{"compound": "CaBeSi (calcium beryllium silicide)", "space_group": "P-6m2, hexagonal", "method": "r²SCAN", "crystal density [g/cm^3]": 2.24, "ΔE vs. competing phases [meV per atom]": 51, "atomisation energy per atom [eV per atom]": 3.89, "DOS at E_F [per eV per atom]": 0.35}
{"compound": "Cu4TiSe4 (copper titanium selenide)", "space_group": "I-42m, tetragonal", "method": "r2SCAN+rVV10", "crystal density [g/cm^3]": 5.88, "atomisation energy per atom [eV per atom]": 4.15}
{"compound": "Pa2NiIn4Te2 (protactinium nickel indium telluride)", "space_group": "I4/mmm, tetragonal", "method": "r²SCAN", "crystal density [g/cm^3]": 8.99, "ΔE vs. competing phases [meV per atom]": 17, "atomisation energy per atom [eV per atom]": 4.02, "DOS at E_F [per eV per atom]": 0.60}
{"compound": "LiLa3O2N2", "space_group": "Cm, monoclinic", "method": "r²SCAN", "crystal density [g/cm^3]": 5.82, "ΔE vs. competing phases [meV per atom]": 68, "atomisation energy per atom [eV per atom]": 5.79}
{"compound": "Cd3HgTe4 (cadmium mercury telluride)", "space_group": "P-43m, cubic", "method": "GGA-PBEsol", "crystal density [g/cm^3]": 6.343, "mean nearest-neighbor separation [Å]": 2.813, "cell length a [Å]": 6.499, "average distance from Cd to its 4 nearest neighbors [Å]": 2.811, "average distance from Hg to its 4 nearest neighbors [Å]": 2.821}
{"compound": "SrHfO3", "space_group": "Pnma", "method": "r²SCAN", "crystal density [g/cm^3]": 7.64, "ΔE vs. competing phases [meV per atom]": -49, "atomisation energy per atom [eV per atom]": 6.99, "experiment": "density = 7.6 g/cm³ (orthorhombic perovskite)"}
{"compound": "K3GaAs2 (potassium gallium arsenide)", "space_group": "Ibam, orthorhombic", "method": "rev-vdW-DF2", "crystal density [g/cm^3]": 2.97}
{"compound": "Li5Ga2Al3O10", "space_group": "C2/m", "method": "r²SCAN", "crystal density [g/cm^3]": 4.14, "ΔE vs. competing phases [meV per atom]": 24, "atomisation energy per atom [eV per atom]": 5.28}
{"compound": "CmTaO4", "space_group": "P2/c", "method": "r²SCAN", "crystal density [g/cm^3]": 10.41, "ΔE vs. competing phases [meV per atom]": -59, "atomisation energy per atom [eV per atom]": 7.27}
{"compound": "cubic Laves phase PuPt2", "method": "GGA-PBE", "crystal density [g/cm^3]": 18.29, "ΔE vs. competing phases [meV per atom]": -84, "atomisation energy per atom [eV per atom]": 5.65, "DOS at E_F [per eV per atom]": 3.20}
{"compound": "Ni3VTe4", "space_group": "P-43m", "method": "r²SCAN", "crystal density [g/cm^3]": 6.58, "ΔE vs. competing phases [meV per atom]": 56, "atomisation energy per atom [eV per atom]": 3.72, "DOS at E_F [per eV per atom]": 0.50}
{"compound": "Mg-Ag-Ga compound MgAg5Ga3", "space_group": "R-3c, rhombohedral", "method": "GGA-PBE", "crystal density [g/cm^3]": 7.98, "ΔE vs. competing phases [meV per atom]": 30, "atomisation energy per atom [eV per atom]": 2.51, "DOS at E_F [per eV per atom]": 0.29}
{"compound": "AgI7Br2", "space_group": "C2, monoclinic", "method": "r2SCAN+rVV10", "crystal density [g/cm^3]": 5.24}
{"compound": "sodium cobalt oxide", "space_group": "Pna2_1, orthorhombic", "method": "r2SCAN+rVV10", "crystal density [g/cm^3]": 3.63, "ΔE vs. competing phases [meV per atom]": 187, "atomisation energy per atom [eV per atom]": 4.40}
{"compound": "LiMgGaH6", "space_group": "C2", "method": "GGA-PBEsol", "crystal density [g/cm^3]": 1.95}
{"compound": "CaIr4Zn2As2", "space_group": "I4/mmm", "method": "r²SCAN", "crystal density [g/cm^3]": 12.50, "atomisation energy per atom [eV per atom]": 4.84, "DOS at E_F [per eV per atom]": 0.255}
{"compound": "LaTiSbO6", "space_group": "P312, trigonal", "method": "r²SCAN", "crystal density [g/cm^3]": 5.48, "ΔE vs. competing phases [meV per atom]": 8, "atomisation energy per atom [eV per atom]": 5.98}
{"compound": "ScCrF6", "space_group": "Imma", "method": "r2SCAN+U", "crystal density [g/cm^3]": 2.40, "ΔE vs. competing phases [meV per atom]": 21}
{"compound": "CaReO3", "space_group": "Pnma", "method": "r²SCAN", "crystal density [g/cm^3]": 7.79, "atomisation energy per atom [eV per atom]": 5.94}
{"compound": "Ti-Ga compound Ti2Ga", "space_group": "P6_3/mmc, hexagonal", "method": "r²SCAN", "crystal density [g/cm^3]": 5.58, "ΔE vs. competing phases [meV per atom]": 125, "atomisation energy per atom [eV per atom]": 4.40, "DOS at E_F [per eV per atom]": 0.43}
{"compound": "SnS2O7", "space_group": "P2_1, monoclinic", "method": "GGA-PBE", "crystal density [g/cm^3]": 2.68, "ΔE vs. competing phases [meV per atom]": 17, "atomisation energy per atom [eV per atom]": 4.38}
{"compound": "Li-Ce-Ir compound LiCeIr", "space_group": "Pnma, orthorhombic", "method": "r²SCAN", "crystal density [g/cm^3]": 9.70, "atomisation energy per atom [eV per atom]": 4.77, "DOS at E_F [per eV per atom]": 1.19}
{"compound": "RbSn", "space_group": "C2/c", "method": "GGA-PBE", "crystal density [g/cm^3]": 3.72, "ΔE vs. competing phases [meV per atom]": 6, "atomisation energy per atom [eV per atom]": 2.26}
{"compound": "Mg2VO3", "space_group": "C2/m", "method": "r2SCAN+U", "crystal density [g/cm^3]": 4.27, "ΔE vs. competing phases [meV per atom]": 3}